DFT (r2SCAN) gives La2Au3Si (space group Fmmm) an electronic density of states N(E_F) with SO coupling of 0.57 per eV per atom.
DFT (r2SCAN) predicts that the point defect V_Te (q = 0) in ScAgTe2 (space group No. 113) (32 atoms/cell) has a mean outward relaxation of the nearest neighbours around the defect of -0.545 Å and a maximum host-atom displacement of 2.055 Å.
PET-OMAD-S+D3(BJ) (machine-learned potential) gives CdHgBe5S7 (space group R3m) (remark: without LO-TO splitting) an ω_max(Γ) of 659 cm^-1.
r2SCAN with HSE06 band edges gives the point defect F_O in Bi2Ge3O9 (space group No. 176) (Wyckoff 12i, at 0.08 0.65 0.6 in direct coordinates) a charge-state transition level (+1/−1) referenced to the VBM of 2.94 eV and a charge-state transition level (+1/−1) under the CBM of 1.59 eV.
hybrid DFT (HSE06) gives TaMo5Rh2 (space group P-4m2) (remark: doubtful: it includes the strain energy of another functional's geometry) a formation energy from the elements of -0.05 eV/atom.
r2SCAN+rVV10 gives Tb4OsBr4 (space group No. 15) an energy spacing of the two uppermost valence bands of 0.00 eV.
r2SCAN+U+rVV10 gives Cs2KCr2Br7 (space group No. 139) a charge-current spin polarization P_j of 100 %.
r2SCAN+rVV10 predicts that hexagonal Tm (10-10) deposited on NaCl-type LiH (100) (remark: this method failed a lab check: work of separation) has an interfacial work of separation of 0.67 J/m^2.
r2SCAN with spin–orbit coupling predicts that p-type carriers in aluminum tantalate (AlTaO4) (space group No. 30) has a maximum S²σ/τ at 300 K of 10 ×10¹⁰ W/(m K² s), a maximum S²σ/τ at 600 K of 24 ×10¹⁰ W/(m K² s) and a maximum S²σ/τ at 900 K of 36 ×10¹⁰ W/(m K² s).
DFT (r2SCAN) gives Ni0.56Ir0.28P0.16 glass (remark: a learned potential made the glass; this method failed its lab check) a total thermal conductivity κ_tot at 600 K of 13.0 W m-1 K-1.
r2SCAN+U+rVV10 gives Co2PuBr8 (space group No. 12) a V/N of 31.1 Å3/atom.
SOGGA predicts that C4O6 (space group No. 14) (8 GPa) has a theoretical min. direct gap of 3.586 eV.
r2SCAN with spin–orbit coupling gives electrons in the conduction band of Ag2HgSiS4 (space group No. 31) a maximum S²σ/τ at 300 K of 1.8 ×10¹⁰ W/(m K² s), a maximum S²σ/τ at 600 K of 4.9 ×10¹⁰ W/(m K² s) and a maximum S²σ/τ at 900 K of 9.3 ×10¹⁰ W/(m K² s).
r2SCAN+rVV10 predicts that C13H18BrNO2 (space group P-1) has a m_e* along a of 1.7 mₑ.
DFT-PBEsol predicts that ZnInGaSeS2Te (space group P1) (remark: doubtful) has a static k value of 11.2.
DFT (r2SCAN) predicts that the (001) surface of Ag2B2Se3S (space group C2) (ending in half a plane of S over B, from the bulk band edges) has a CBM depth below vacuum of 3.80 eV.